Task: estimate the DFT-r2SCAN result for L12 CrPd$_3$ (Pm$\bar{3}$m, cubic).
Answer: cell volume per atom 14.7 Å3/atom

Q: What does r²SCAN+D3(BJ) give for a two-dimensional crystal of Pt$_3$PdSe$_8$ (R$\bar{3}$m, rhombohedral) (layer count 2)?
A: The cleavage energy is 0.41 J m-2.

Task: estimate the DFT-r2SCAN result for NaGaW$_2$O$_8$ (P$\bar{3}$m1, trigonal).
Answer: conduction-band effective mass 2.29 m_0

Q: What does DFT-r2SCAN give for ScMn$_3$Si$_2$ (P6/mmm, hexagonal)?
A: The real permittivity ε′ at 633 nm is 7.1 and the imaginary permittivity ε″ at 633 nm is 22.